Computed values

Au2SbAs [R-3m] by r²SCAN => optical absorption per unit volume of a small spherical particle in water between 400 and 700 nm 9.2 μm²/μm³, optical absorption per unit volume of a small spherical particle in water between 700 and 1350 nm 1.5 μm²/μm³
LaNiPdGa2 [P4/nmm] by r²SCAN => optical absorption per unit volume of a small spherical particle in water between 400 and 700 nm 24 μm²/μm³, optical absorption per unit volume of a small spherical particle in water between 700 and 1350 nm 5.3 μm²/μm³
ZrTaGe2Sb2 [P4mm] by r²SCAN => optical absorption per unit volume of a small spherical particle in water between 400 and 700 nm 7.3 μm²/μm³, optical absorption per unit volume of a small spherical particle in water between 700 and 1350 nm 4.1 μm²/μm³
Ti2Ta4Nb5 [P-1] by r²SCAN => optical absorption per unit volume of a small spherical particle in water between 400 and 700 nm 16 μm²/μm³, optical absorption per unit volume of a small spherical particle in water between 700 and 1350 nm 3.6 μm²/μm³
Pt6Cu5Sn [Cmmm] by r²SCAN => optical absorption per unit volume of a small spherical particle in water between 400 and 700 nm 16 μm²/μm³, optical absorption per unit volume of a small spherical particle in water between 700 and 1350 nm 5.4 μm²/μm³
LaPd2Bi [Pmmn] by r²SCAN => optical absorption per unit volume of a small spherical particle in water between 400 and 700 nm 17 μm²/μm³, optical absorption per unit volume of a small spherical particle in water between 700 and 1350 nm 5.5 μm²/μm³
PtIn6Ge2 [P-62m] by r²SCAN => optical absorption per unit volume of a small spherical particle in water between 400 and 700 nm 8.4 μm²/μm³, optical absorption per unit volume of a small spherical particle in water between 700 and 1350 nm 2.0 μm²/μm³
CuSc2SeS3 [R-3m] by r²SCAN => optical absorption per unit volume of a small spherical particle in water between 400 and 700 nm 6.6 μm²/μm³, optical absorption per unit volume of a small spherical particle in water between 700 and 1350 nm 18 μm²/μm³
CuTe [C2/m] by r²SCAN => optical absorption per unit volume of a small spherical particle in water between 400 and 700 nm 23 μm²/μm³, optical absorption per unit volume of a small spherical particle in water between 700 and 1350 nm 11 μm²/μm³
Ti6ZnGa2 [C2/m] by r²SCAN => optical absorption per unit volume of a small spherical particle in water between 400 and 700 nm 13 μm²/μm³, optical absorption per unit volume of a small spherical particle in water between 700 and 1350 nm 4.8 μm²/μm³
La2CuGa3Al4 [P-4m2] by r²SCAN => optical absorption per unit volume of a small spherical particle in water between 400 and 700 nm 11 μm²/μm³, optical absorption per unit volume of a small spherical particle in water between 700 and 1350 nm 4.0 μm²/μm³
MgRh2Al10 [Cmcm] by r²SCAN => optical absorption per unit volume of a small spherical particle in water between 400 and 700 nm 8.9 μm²/μm³, optical absorption per unit volume of a small spherical particle in water between 700 and 1350 nm 3.1 μm²/μm³
Cu2PtS4 [Imma] by r²SCAN => optical absorption per unit volume of a small spherical particle in water between 400 and 700 nm 17 μm²/μm³, optical absorption per unit volume of a small spherical particle in water between 700 and 1350 nm 6.4 μm²/μm³
Y2Ni3PdAs4 [P-4m2] by r²SCAN => optical absorption per unit volume of a small spherical particle in water between 400 and 700 nm 17 μm²/μm³, optical absorption per unit volume of a small spherical particle in water between 700 and 1350 nm 6.5 μm²/μm³
ScMgCu2 [P4/mmm] by r²SCAN => optical absorption per unit volume of a small spherical particle in water between 400 and 700 nm 25 μm²/μm³, optical absorption per unit volume of a small spherical particle in water between 700 and 1350 nm 6.5 μm²/μm³
SrAg2Si2 [P4/nmm] by r²SCAN => optical absorption per unit volume of a small spherical particle in water between 400 and 700 nm 30 μm²/μm³, optical absorption per unit volume of a small spherical particle in water between 700 and 1350 nm 5.2 μm²/μm³
Rh2PdSi2 [P4/mbm] by r²SCAN => optical absorption per unit volume of a small spherical particle in water between 400 and 700 nm 19 μm²/μm³, optical absorption per unit volume of a small spherical particle in water between 700 and 1350 nm 6.9 μm²/μm³
Cu2InSnS4 [I-42m] by r²SCAN => optical absorption per unit volume of a small spherical particle in water between 400 and 700 nm 8.0 μm²/μm³, optical absorption per unit volume of a small spherical particle in water between 700 and 1350 nm 5.0 μm²/μm³
La3Rh3Te4 [I-43d] by r²SCAN => optical absorption per unit volume of a small spherical particle in water between 400 and 700 nm 8.5 μm²/μm³, optical absorption per unit volume of a small spherical particle in water between 700 and 1350 nm 4.3 μm²/μm³
Nb6SnSb [Pm-3] by r²SCAN => optical absorption per unit volume of a small spherical particle in water between 400 and 700 nm 11 μm²/μm³, optical absorption per unit volume of a small spherical particle in water between 700 and 1350 nm 3.8 μm²/μm³
Ca2Au4Al3Ge [P-4m2] by r²SCAN => optical absorption per unit volume of a small spherical particle in water between 400 and 700 nm 25 μm²/μm³, optical absorption per unit volume of a small spherical particle in water between 700 and 1350 nm 3.7 μm²/μm³
Ti3Mn2Rh [P4/mmm] by r²SCAN => optical absorption per unit volume of a small spherical particle in water between 400 and 700 nm 9.3 μm²/μm³, optical absorption per unit volume of a small spherical particle in water between 700 and 1350 nm 4.0 μm²/μm³
W2RhB2 [Immm] by r²SCAN => optical absorption per unit volume of a small spherical particle in water between 400 and 700 nm 11 μm²/μm³, optical absorption per unit volume of a small spherical particle in water between 700 and 1350 nm 3.8 μm²/μm³
Y3MgIr8 [R3m] by r²SCAN => optical absorption per unit volume of a small spherical particle in water between 400 and 700 nm 12 μm²/μm³, optical absorption per unit volume of a small spherical particle in water between 700 and 1350 nm 3.0 μm²/μm³
La3AgAl3Ge2 [P-62m] by r²SCAN => optical absorption per unit volume of a small spherical particle in water between 400 and 700 nm 12 μm²/μm³, optical absorption per unit volume of a small spherical particle in water between 700 and 1350 nm 3.7 μm²/μm³
BaNiRhSb2 [I-4m2] by r²SCAN => optical absorption per unit volume of a small spherical particle in water between 400 and 700 nm 25 μm²/μm³, optical absorption per unit volume of a small spherical particle in water between 700 and 1350 nm 8.8 μm²/μm³
AgAu3 [Cmmm] by r²SCAN => optical absorption per unit volume of a small spherical particle in water between 400 and 700 nm 35 μm²/μm³, optical absorption per unit volume of a small spherical particle in water between 700 and 1350 nm 0.64 μm²/μm³
C15 LuNi2 by r²SCAN => optical absorption per unit volume of a small spherical particle in water between 400 and 700 nm 15 μm²/μm³, optical absorption per unit volume of a small spherical particle in water between 700 and 1350 nm 4.2 μm²/μm³
Nb6RuPd [I4/mmm] by r²SCAN => optical absorption per unit volume of a small spherical particle in water between 400 and 700 nm 11 μm²/μm³, optical absorption per unit volume of a small spherical particle in water between 700 and 1350 nm 2.6 μm²/μm³
Hf2RuPt [Cmcm] by r²SCAN => optical absorption per unit volume of a small spherical particle in water between 400 and 700 nm 12 μm²/μm³, optical absorption per unit volume of a small spherical particle in water between 700 and 1350 nm 4.2 μm²/μm³
Sr2Pd2Sn [Fdd2] by r²SCAN => optical absorption per unit volume of a small spherical particle in water between 400 and 700 nm 26 μm²/μm³, optical absorption per unit volume of a small spherical particle in water between 700 and 1350 nm 4.4 μm²/μm³
Pt2Bi3 [R-3c] by r2SCAN+rVV10 => optical absorption per unit volume of a small spherical particle in water between 400 and 700 nm 14 μm²/μm³, optical absorption per unit volume of a small spherical particle in water between 700 and 1350 nm 3.5 μm²/μm³